Simulation summary

We ran MACE-MPA-0 (machine-learned potential) on V2WCr2 (R-3m) and found that its elastic constant C<sub>44</sub> is 113.6 GPa, its Voigt-Reuss-Hill Poisson ratio ν<sub>VRH</sub> is 0.357, its longitudinal wave speed c<sub>L</sub> in a polycrystal is 6.338 km s⁻¹, its speed of sound (shear waves, polycrystal) is 2.990 km s⁻¹ and its Debye temperature (elastic) is 423.2 K. When Mg<sub>3</sub>RhCu<sub>2</sub> (P4/mmm) is calculated with PET-OMAD-S (machine-learned potential), the elastic constant C<sub>44</sub> is 63.66 GPa, the Voigt-Reuss-Hill Poisson ratio ν<sub>VRH</sub> is 0.289, the longitudinal wave speed c<sub>L</sub> in a polycrystal is 4.950 km s⁻¹, the speed of sound (shear waves, polycrystal) is 2.698 km s⁻¹ and the Debye temperature (elastic) is 363.9 K. When MgTaAg<sub>6</sub> (P4/mmm) (lattice parameters set to MgTaPd<sub>6</sub> values) is calculated with EAM (force field), the elastic constant C<sub>44</sub> is 83.74 GPa, the Voigt-Reuss-Hill Poisson ratio ν<sub>VRH</sub> is 0.397, the longitudinal wave speed c<sub>L</sub> in a polycrystal is 4.400 km s⁻¹, the speed of sound (shear waves, polycrystal) is 1.819 km s⁻¹ and the Debye temperature (elastic) is 243.1 K. When Nb<sub>3</sub>Mn<sub>2</sub>Pd (P4/mmm) is calculated with MACE-MPA-0 (machine-learned potential), the elastic constant C<sub>44</sub> is 41.07 GPa, the Voigt-Reuss-Hill Poisson ratio ν<sub>VRH</sub> is 0.385, the longitudinal wave speed c<sub>L</sub> in a polycrystal is 5.532 km s⁻¹, the speed of sound (shear waves, polycrystal) is 2.389 km s⁻¹ and the Debye temperature (elastic) is 323.3 K. We ran PET-OMat-S (machine-learned potential) on ZrWIr<sub>6</sub> (P4/mmm) and found that its elastic constant C<sub>44</sub> is 240.5 GPa, its Voigt-Reuss-Hill Poisson ratio ν<sub>VRH</sub> is 0.234, its longitudinal wave speed c<sub>L</sub> in a polycrystal is 5.327 km s⁻¹, its speed of sound (shear waves, polycrystal) is 3.140 km s⁻¹ and its Debye temperature (elastic) is 417.8 K. We ran PBEsol on Rb<sub>2</sub>NaBi (P6<sub>3</sub>/mmc) and found that its elastic constant C<sub>44</sub> is 6.82 GPa, its Voigt-Reuss-Hill Poisson ratio ν<sub>VRH</sub> is 0.242, its longitudinal wave speed c<sub>L</sub> in a polycrystal is 2.370 km s⁻¹, its speed of sound (shear waves, polycrystal) is 1.382 km s⁻¹ and its Debye temperature (elastic) is 130.8 K. We ran MACE-MPA-0 (machine-learned potential) on VTaCB (P-6m2) and found that its elastic constant C<sub>44</sub> is 114.8 GPa and its Voigt-Reuss-Hill Poisson ratio ν<sub>VRH</sub> is 0.359. We ran PET-OMAD-S (machine-learned potential) on CuSiPS (R3m) and found that its elastic constant C<sub>44</sub> is 40.18 GPa, its Voigt-Reuss-Hill Poisson ratio ν<sub>VRH</sub> is 0.309, its longitudinal wave speed c<sub>L</sub> in a polycrystal is 6.442 km s⁻¹, its speed of sound (shear waves, polycrystal) is 3.384 km s⁻¹ and its Debye temperature (elastic) is 434.7 K. We ran MACE-MPA-0 (machine-learned potential) on Pb<sub>4</sub>SnS<sub>3</sub>Se<sub>2</sub> (I4/mmm) and found that its elastic constant C<sub>44</sub> is 13.44 GPa, its Voigt-Reuss-Hill Poisson ratio ν<sub>VRH</sub> is 0.293, its longitudinal wave speed c<sub>L</sub> in a polycrystal is 3.287 km s⁻¹, its speed of sound (shear waves, polycrystal) is 1.777 km s⁻¹ and its Debye temperature (elastic) is 194.3 K. We ran PET-MAD-S 1.6 (machine-learned potential) on ScIrGa (P-6m2) and found that its elastic constant C<sub>44</sub> is 39.97 GPa, its Voigt-Reuss-Hill Poisson ratio ν<sub>VRH</sub> is 0.339, its longitudinal wave speed c<sub>L</sub> in a polycrystal is 4.484 km s⁻¹, its speed of sound (shear waves, polycrystal) is 2.214 km s⁻¹ and its Debye temperature (elastic) is 289.7 K. We ran SevenNet-l3i5 (machine-learned potential) on Sc<sub>5</sub>RuPd<sub>4</sub> (P4/mmm) and found that its elastic constant C<sub>44</sub> is 29.47 GPa, its Voigt-Reuss-Hill Poisson ratio ν<sub>VRH</sub> is 0.402, its longitudinal wave speed c<sub>L</sub> in a polycrystal is 4.794 km s⁻¹, its speed of sound (shear waves, polycrystal) is 1.944 km s⁻¹ and its Debye temperature (elastic) is 250.6 K. We ran PET-OMat-S (machine-learned potential) on HfAgSi2 (P4/nmm) and found that its elastic constant C<sub>44</sub> is 73.46 GPa, its Voigt-Reuss-Hill Poisson ratio ν<sub>VRH</sub> is 0.283, its longitudinal wave speed c<sub>L</sub> in a polycrystal is 4.897 km s⁻¹, its speed of sound (shear waves, polycrystal) is 2.693 km s⁻¹ and its Debye temperature (elastic) is 348.6 K. When CaFeCoP<sub>2</sub> (I-4m2) is calculated with MACE-MPA-0 (machine-learned potential), the elastic constant C<sub>44</sub> is 62.74 GPa, the Voigt-Reuss-Hill Poisson ratio ν<sub>VRH</sub> is 0.079, the longitudinal wave speed c<sub>L</sub> in a polycrystal is 4.884 km s⁻¹, the speed of sound (shear waves, polycrystal) is 3.302 km s⁻¹ and the Debye temperature (elastic) is 443.2 K. When MgHgSi<sub>2</sub>P<sub>4</sub> (I-4) is calculated with PBEsol, the elastic constant C<sub>44</sub> is 50.07 GPa, the Voigt-Reuss-Hill Poisson ratio ν<sub>VRH</sub> is 0.300, the longitudinal wave speed c<sub>L</sub> in a polycrystal is 5.674 km s⁻¹, the speed of sound (shear waves, polycrystal) is 3.030 km s⁻¹ and the Debye temperature (elastic) is 366.6 K. We ran EAM (force field) on W<sub>2</sub>AgCuAl<sub>8</sub> (P312) (remark: doubtful: it relaxed to a cell whose proportions differ from the given one's by over 8%) and found that its elastic constant C<sub>44</sub> is 20.84 GPa, its Voigt-Reuss-Hill Poisson ratio ν<sub>VRH</sub> is 0.355, its longitudinal wave speed c<sub>L</sub> in a polycrystal is 4.521 km s⁻¹, its speed of sound (shear waves, polycrystal) is 2.144 km s⁻¹ and its Debye temperature (elastic) is 282.1 K. We ran PBEsol on ZnIn<sub>2</sub>GeAs<sub>4</sub> (I-42m) and found that its elastic constant C<sub>44</sub> is 40.88 GPa, its Voigt-Reuss-Hill Poisson ratio ν<sub>VRH</sub> is 0.284, its longitudinal wave speed c<sub>L</sub> in a polycrystal is 4.308 km s⁻¹, its speed of sound (shear waves, polycrystal) is 2.367 km s⁻¹ and its Debye temperature (elastic) is 267.7 K.